formula	symmetry	theory	remark	result
Sn3Ge2Te10	P-3m1	LDA	-	unit cell volume 435.8 Å³; number of formula units Z 1
rock-salt LaSe	Fm-3m	LDA	-	unit cell volume (Z = 4) 213.6 Å³
SrYO4	C2/m	HSE06	doubtful: it relaxed to a cell whose proportions differ from the given one's by over 8%	unit cell volume 368.7 Å³; number of formula units Z 4
MoPt3	P4/mmm	r2SCAN	-	unit cell volume (Z = 1) 61.01 Å³; volume per atom 15.25 Å³
CsTlTe2	I-4m2	r²SCAN+rVV10	-	unit cell volume (8 atoms) 325.5 Å³; volume per atom 40.69 Å³
Cs2UI6	Fm-3m	PBEsol	-	unit cell volume (36 atoms) 1620 Å³; volume per atom 45.00 Å³
FeSiB	Cmcm	r2SCAN	-	unit cell volume 119.8 Å³; number of formula units Z 4
Rb2LiAlF6	Fm-3m	HSE06	-	unit cell volume (40 atoms) 539.1 Å³; volume per atom 13.48 Å³